Task: estimate the r2SCAN+U result for TiMn2O6 in Pnc2.
Answer: net magnetic moment 0.00 μB per atom

Q: What does DFT (r2SCAN) give for a neutral Tl vacancy in TlLaW2O8 in I-4 (Tl-rich)?
A: The formation energy is 2.23 eV.

Task: estimate the r2SCAN+rVV10 result for GaSb (110) [F-43m] on top of ZrSiO4 (100) [I4_1/amd].
Answer: work of separation 0.69 J/m², shortest distance across 2.04 Å and interface dipole 0.18 eV

Task: estimate the DFT (r2SCAN) result for Al9Ni3Si in P6_3/mmc.
Answer: colour CIELAB (L*) 89, colour CIELAB (a*) 0.00, colour CIELAB (b*) 2 and colour CIELAB (C*) 2

Q: What does DFT (r2SCAN) give for GaBa4Sb in Pnma?
A: The states at Fermi level with spin-orbit coupling is 0.10 per eV per atom.

Q: What does DFT (r2SCAN) give for NaCuTiS3 in Pnma?
A: The electrons per atom (filled shells, Cu 3d) is 9.6, the band centre from the valence band top (filled shells, Cu 3d) is -2.83 eV, the electrons per atom (filled shells, Ti 3d) is 2.6, the band centre from the valence band top (filled shells, Ti 3d) is -3.33 eV, the electrons per atom (filled shells, S 3p) is 4.8 and the band centre from the valence band top (filled shells, S 3p) is -3.41 eV.

Q: What does DFT (r2SCAN) give for HfTiMoZn in P4mm?
A: The formation energy is -0.19 eV per atom.

Task: estimate the DFT (r2SCAN) result for CaAu5 in F-43m.
Answer: density of states within about 0.4 eV of the Fermi level 0.331 states/eV per atom

Task: estimate the r2SCAN+rVV10 result for amorphous 78SnO2-22SiO2 (mol%) (remark: a learned potential made the glass).
Answer: harmonic heat capacity (500 K) 0.496 J/(g K) and harmonic heat capacity (600 K) 0.516 J/(g K)

Task: estimate the PBEsol+U result for Sm2MgIrO6 in P21/c.
Answer: highest polar longitudinal frequency 668 cm-1

Task: estimate the DFT (r2SCAN) result for ZnCu3Pt4 in I4/mmm.
Answer: absorption of a small sphere in water (400 to 700 nm) 18 μm²/μm³ and absorption of a small sphere in water (700 to 1350 nm) 4.2 μm²/μm³

Task: estimate the r2SCAN shifted to the HSE06 gap result for AuRbCsH3 in P6_3/mmc.
Answer: onset of direct absorption at 1 per μm 3.43 eV, computed onset above band gap 0.45 eV, onset of direct absorption at 10 per μm 3.51 eV, direct absorption at 589 nm 0.00 per μm and efficiency of an ideal solar cell 0.5 μm thick by direct absorption 1.4 %

Task: estimate the DFT (r2SCAN) result for ThAsO4F in C2/m.
Answer: vibrational free energy (50 K) 65 meV/atom, vibrational free energy (100 K) 63 meV/atom, vibrational free energy (200 K) 51 meV/atom, vibrational free energy (298 K) 31 meV/atom, vibrational free energy (600 K) -65 meV/atom and vibrational free energy (1000 K) -248 meV/atom

Task: estimate the r2SCAN+rVV10 result for AlGaCu2Te4 in I-42m.
Answer: energy above hull 9 meV/atom, cohesive energy 3.48 eV/atom, density 5.65 g/cm³ and formation energy with spin-orbit coupling -0.341 eV/atom

Task: estimate the DFT (r2SCAN) result for Ga2AuPdSr in P4/nmm.
Answer: plasma frequency 5.11 eV, rms Fermi velocity 6.49 ×10⁵ m/s, resistivity times mean free path 12.9 ×10⁻¹⁶ Ω m², lowest plasma frequency 4.27 eV, highest plasma frequency 5.49 eV and resistivity times mean free path along best axis 10.9 ×10⁻¹⁶ Ω m²

Task: estimate the DFT (r2SCAN) result for CaSr5O6 in C2/m.
Answer: density 4.79 g/cm³, energy above competing phases 17 meV/atom and cohesive energy 5.33 eV/atom

Q: What does rev-vdW-DF2 give for Hf3SSe3Te2 in Cm (on the lattice of Pt3SSe3Te2)?
A: The computed band gap is 0.00 eV.

Q: What does DFT (r2SCAN) give for Mg3Ag4Ga in I4/mmm?
A: The nearest neighbours (Ag–Ga) is 2.81 Å and the nearest neighbours (Mg–Ag) is 2.81 Å.

Task: estimate the DFT (PBEsol) result for AlGaCo4U4 in P4/m.
Answer: net magnetic moment 0.00 μB per atom

Task: estimate the r2SCAN+rVV10 result for MgI in P6_3/mmc.
Answer: volume 36.4 Å³ per atom

Task: estimate the DFT (r2SCAN) result for the 99Ru Mössbauer spectrum of Y4Mg3Ru2 in P2/m.
Answer: isomer shift against Ru metal (Ru) 0.20 mm/s, quadrupole coupling (Ru) -0.53 mm/s, field gradient Vzz (Ru) -6.90 ×10²¹ V/m² and field gradient's asymmetry (Ru) 0.58

Task: estimate the r2SCAN+rVV10 result for SrHfO3 (010) [Pnma] on top of Pt (100) [Fm-3m] (remark: this method missed its lab check).
Answer: static permittivity of the film's bulk crystal along the normal 29.0 and electronic permittivity of the film's bulk crystal along the normal 4.09

Q: What does r2SCAN+rVV10 give for LuLiRb2Cl6 in Fm-3m?
A: The field gradient Vzz (Rb) is 0.00 ×10²¹ V/m², the field gradient Vzz (Li) is 0.00 ×10²¹ V/m², the field gradient Vzz (Lu) is 0.00 ×10²¹ V/m², the field gradient Vzz (Cl) is 4.43 ×10²¹ V/m², the field gradient's asymmetry (Cl) is 0.00 and the quadrupole coupling size (Cl) is 8.75 MHz.

Q: What does DFT (r2SCAN) give for the (10-11) surface of SrZn5 in P6/mmm (ending in half a plane of Zn over Zn and SrZn2)?
A: The outer atoms move out from slab middle (Zn) is -0.21 Å.